Calculated properties

Calculations on Ge2NiPt3 (Ibam) with HSE06 yield a calculated band gap of 0.00 eV.
Calculations on the Hf_In-Zn_In associate in cubic indium(III) oxide with r²SCAN yield a transition level above valence band (+1/0) of 0.19 eV.
With r²SCAN, we obtain for the (001) facet of BaCu2P4 (Fddd) (terminated by 2 P over Cu) a work function of 5.03 eV.
Calculations on AgAu2Mg2Sc2Zn (P-4m2) with r²SCAN yield a states at the Fermi level of 0.53 per eV per atom.
With r2SCAN+rVV10, we obtain for CsSeTe2YZn (Cmcm) an electron mass (along a) of 0.26 m_e, an electron mass (along c) of 0.73 m_e and an electron mass (along b) of 2.1 m_e.
With PBEsol, we obtain for Mg3BeH4F4 (C2) a mean electronic relative permittivity of 1.839 and a long-wavelength refractive index (mean over directions) of 1.356.
With r2SCAN with spin–orbit coupling, we obtain for CaMn4Se8 (R-3m) a spin magnetisation of 0.50 T.
With r²SCAN, we obtain for O9Sc4Sr3 (R3) a volume of 13.7 Å³ per atom.
Calculations on CoNiP2S6 (C2) with HSE06 yield a calculated least direct gap of 2.89 eV.
Calculations on Al4Cu6Se16Zn7 (I-43m) with r²SCAN yield an energy of formation of -0.69 eV per atom.
With HSE06, we obtain for F_O in AuO3Se (P-1) (2i position, fractional coordinates 0.39, 0.06, 0.82) a transition level above valence band (+1/0) of 1.05 eV, a transition level below conduction band (+1/0) of 1.24 eV, a transition level above valence band (0/-1) of 1.71 eV and a transition level below conduction band (0/-1) of 0.57 eV.
Calculations on SbTe2 (P-3m1) with r2SCAN+rVV10 yield an energy of formation of -0.04 eV per atom.
Calculations on lutetium titanate (C2/m) with r²SCAN yield a gap slope with pressure of 4.3 meV/GPa, a calculated gap slope with log volume of -0.58 eV and a hydrostatic bulk modulus of 136 GPa.
Calculations on Pr2Be2GeO7 (P-421m) with r²SCAN yield a nearest neighbours (Be–O) of 1.57 Å, a nearest neighbours (Ge–O) of 1.75 Å and a nearest neighbours (Pr–O) of 2.39 Å.
With r²SCAN, we obtain for Y3Mg2TiS8 (R-3m) an isochoric specific heat at 298 K of 0.511 J/(g K).
With r²SCAN, we obtain for Ga7BN8 (Cm) a mean Bader charge (Ga) of 1.65 e, a mean Bader charge (B) of 2.17 e and a mean Bader charge (N) of -1.71 e.
Calculations on GeNb2Ni2Si (Pmc21) with r²SCAN yield an absorption of a small sphere in water (400 to 700 nm) of 12 μm²/μm³ and an absorption of a small sphere in water (700 to 1350 nm) of 4.4 μm²/μm³.
Calculations on Si_Al in K2AlF5·H2O (Cmcm) with HSE06 yield a transition level above valence band (+1/-1) of 6.93 eV and a transition level below conduction band (+1/-1) of 1.42 eV.
With r2SCAN+rVV10, we obtain for a film of Co(0001) on zinc blende-structured BP(110) a spacing of 1.75 Å.
Calculations on Al3PSb2 (I-4m2) ((110)-plane biaxial strain: -1%) with HSE06 yield a calculated smallest direct gap of 1.436 eV.
With HSE06 with spin–orbit coupling, we obtain for hole carriers in PdSiSr (P213) a Seebeck coefficient at 300 K (doping 1e+18 per cm³) of 8 μV/K, a Seebeck coefficient at 300 K (doping 1e+19 per cm³) of 8 μV/K, a Seebeck coefficient at 300 K (doping 1e+20 per cm³) of 8 μV/K and a Seebeck coefficient at 300 K (doping 1e+21 per cm³) of 9 μV/K.
Calculations on Rh_Pd^× in PdRh2Sc4Zn (R-3m) (32-atom supercell, elemental reference states) with SevenNet-0 (machine-learned potential) yield a defect formation energy of -0.30 eV.
With HSE06, we obtain for SrGaAlTe4 (P4/nbm) an elastic Debye temperature of 182.0 K.
Calculations on CrIrTa2 (P4/mmm) ((001)-plane biaxial strain: -2.4%) with LAK yield a volume of 15.6 Å³ per atom.
With r²SCAN, we obtain for V_Au^× in Au2HfZr (P4mm) (Wyckoff 1a, (x, y, z) = (0, 0, 0.53), Au-rich chemical potentials) a unrelaxed formation energy of 2.04 eV and a change of net moment of 0.0 μB.
Calculations on the (001) facet of Nb6PdTa5 (Immm) (t_film = 20.6 Å) with HSE06 yield a work function of 4.64 eV.
With r²SCAN, we obtain for Ag4Ca3Sc (P4/mmm) a mean Bader charge (Ca) of 1.33 e, a mean Bader charge (Sc) of 1.54 e and a mean Bader charge (Ag) of -1.38 e.
With HSE06, we obtain for gallium(II) sulfide (Pnnm) a calculated least direct gap of 2.92 eV and a calculated band gap with spin-orbit coupling of 2.64 eV. In experiments on GaS (P63/mmc), the smallest direct gap is 2.83 eV (single crystal, 298 K, E0 reflection peak at zone centre, possibly excitonic, same for both polarizations). In experiments on GaS (β), the band gap is 2.5 eV (indirect).
Calculations on Mo2SeTe3 (Pm) (+3% uniaxial strain along [100], other dimensions held) with rVV10 yield a lowest optical phonon at the zone centre (negative if imaginary) of 89.39 cm⁻¹.
With r2SCAN+rVV10 with HSE06 band edges, we obtain for Fm-3m ThSe(100) on C2/m As2Te3(100) (remark: this method failed a lab check: a barrier's change between two metals on one substrate) an electron barrier of -0.11 eV and a hole barrier of 0.77 eV.
With r2SCAN+rVV10, we obtain for Bi2O6Pt (Pca21) an energy of formation of -0.94 eV per atom.
Calculations on trigonal MgBr2(0001) on a tetragonal CuInS2(101) substrate with r2SCAN+rVV10 yield a work of separation of 0.172 J/m², a shortest distance across of 3.41 Å and an interface dipole of -0.0882 eV.